formula & space group & theory & result \\
\hline
Ba2CuS3 & Immm & PBEsol & lowest optical phonon at the zone centre (negative if imaginary) 61.50 cm⁻¹ \\
La2RhAu & R3m & PBEsol & lowest optical phonon at the zone centre (negative if imaginary) 67.82 cm⁻¹; resistivity from phonons at 300 K (in the basal plane) 56.23 μΩ cm; resistivity from phonons at 300 K (along c) 67.75 μΩ cm; electron-phonon coupling constant λ 0.417; electrons' mean free path at 300 K 4.920 nm \\
Ti2TaIn & P4/mmm & r2SCAN & lowest optical phonon at the zone centre (negative if imaginary) 120.1 cm⁻¹ \\
LaNi2Ga & R-3m & PBEsol & lowest optical phonon at the zone centre (negative if imaginary) 83.44 cm⁻¹; resistivity from phonons at 300 K (in the basal plane) 17.88 μΩ cm; resistivity from phonons at 300 K (along c) 42.41 μΩ cm; electron-phonon coupling constant λ 0.441; electrons' mean free path at 300 K 5.286 nm \\